First-principles data

| formula | space group | theory | remark | result |
|---|---|---|---|---|
| Co₆PtGe₄ | P3m1, #156 | hybrid DFT (HSE06) | doubtful: this method may have relaxed the cell to another structure than the given one | unit cell volume (Z = 1) 148.9 Å³ |
| LaBiO₂IBr | Imm2, #44 | SevenNet-l3i5+D3(BJ) (machine-learned potential) | - | cell volume (Z = 4) 569.2 Å³ |
| Mg2CdZnO4 | Pm | DFT (r2SCAN) | - | unit cell volume 102.7 Å³; number of formula units Z 1 |
| Mn₂GaGe | I4mm, #107 | HSE12s | doubtful: it relaxed to a cell whose proportions differ from the given one's by over 8% | unit cell volume (Z = 2) 145.7 Å³ |
| rocksalt SbAl | - | DFT (PBEsol) | - | unit-cell volume (Z = 4) 185.1 Å³ |
| YSc₄N₅ | I4/m, #87 | DFT (PBEsol) | - | cell volume (20 atoms) 236.0 Å³; volume per atom 11.80 Å³ |
| W₃TaS₂Se₄Te₂ | P3m1, #156 | r2SCAN+D3(BJ) | - | conventional cell volume 256.0 Å³; number of formula units Z 1 |
| TiFe₃Cd₂ | P4/mmm, #123 | DFT (PBEsol) | - | cell volume (Z = 1) 86.47 Å³ |